Simulation summary

DFT (r2SCAN) gives a-Al$_{0.91}$Hf$_{0.09}$O$_{1.54}$ (remark: a learned potential made the glass) a static dielectric constant of 9.666. DFT (r2SCAN) predicts that triclinic Ir$_{3}$La$_{8}$Pt$_{2}$ (P$\bar{1}$) has a La 5d projected DOS at the Fermi level (states/eV per La atom) of 0.84, a La 4f projected DOS at the Fermi level (states/eV per La atom) of 0.078, an Ir 5d projected DOS at the Fermi level (states/eV per Ir atom) of 0.15 and a Pt 5d projected DOS at the Fermi level (states/eV per Pt atom) of 0.098. DFT (r2SCAN) predicts that monoclinic Ca$_{8}$Mg$_{2}$Rh (C2/m) has a Ca 3d projected DOS at the Fermi level (states/eV per Ca atom) of 0.72 and a Rh 4d projected DOS at the Fermi level (states/eV per Rh atom) of 0.18. r2SCAN+U gives triclinic La$_{4}$MgO$_{12}$Ti$_{3}$ (P$\bar{1}$) an n-type DOS effective mass of 3.2 m₀, an electron effective density of states (Nc) at room temperature of 1.4e+20 per cm³, a gap to the next-higher conduction band in the same spin channel of 0.05 eV, an energy separation to the opposite-spin conduction band minimum of 0.10 eV, a m$_{h}$* of 6.4 m₀ and a hole density-of-states effective mass of 4.2 m₀. DFT (r2SCAN) predicts that monoclinic GeLiO$_{5}$Ta (P2$_{1}$/c) (calculated at 300 K) has a Λ$_{median}$ of heat-carrying phonons of 30 nm, a median group speed of heat-conducting phonon modes of 2.8 km/s and a median phonon scattering time for heat-carrying modes of 9.0 ps. optB88-vdW gives tetragonal CuLiS$_{4}$Sc$_{2}$ (I$\bar{4}$2m) (remark: doubtful) a hole effective mass (harmonic mean over directions) of 2.457 m₀. DFT (r2SCAN) gives Cl$_{\mathrm{Se}}$ (site 2 of 4) in rhombohedral Cd$_{5}$Hg$_{3}$S$_{4}$Se$_{4}$ (R3m) (1 of 12 replaced) an energy of substitution of -0.26 eV. r2SCAN+rVV10 with HSE06 band edges gives C$_{\mathrm{O}}$ in orthorhombic AgVO$_{3}$·H$_{2}$O (Pnma) (Wyckoff 4c, x = 0.12, y = 0.25, z = 0.95, in the chemical potential limit that most favors the defect) a formation energy at the VBM for charge state +2 of 4.12 eV, a formation energy at the VBM for charge state +1 of 5.43 eV, a formation energy at the VBM for charge state 0 of 7.03 eV, a formation energy at the VBM for charge state -1 of 8.92 eV and a formation energy at the VBM for charge state -2 of 11.38 eV. DFT (r2SCAN) predicts that Hf2InC (R-3m) has a bulk modulus B of 137 GPa. r2SCAN with spin–orbit coupling gives n-type carriers in monoclinic cesium uranyl chloride (C2/m) (remark: The electrons are so heavy that they may hop rather than move in bands, which the calculation assumes) a (PF/τ)_max (300 K) of 1.1 ×10¹⁰ W/(m K² s), a (PF/τ)_max (600 K) of 0.63 ×10¹⁰ W/(m K² s) and a (PF/τ)_max (900 K) of 0.47 ×10¹⁰ W/(m K² s). DFT (r2SCAN) gives the C$_{\mathrm{i}}$-Ga$_{\mathrm{Si}}$ complex in diamond cubic silicon (Fd$\bar{3}$m) (remark: the host may rearrange around Ga_Si–C_i(+1)) a trap level E$_{t}$ − E$_{v}$ (+1/0) of -0.01 eV. DFT (r2SCAN) gives tetragonal Au$_{4}$SnSr$_{2}$Zn$_{3}$ (P$\bar{4}$m2) a V$_{zz}$(Sr) of 1.54 ×10²¹ V/m², an asymmetry parameter η of the Sr EFG tensor of 0.59, an absolute value of the nuclear quadrupole coupling constant of strontium of 11.4 MHz, a frequency of the uppermost Sr NQR line of 1.84 MHz, a V$_{zz}$(Sn) of -7.71 ×10²¹ V/m² and an asymmetry parameter η of the Sn EFG tensor of 0.00.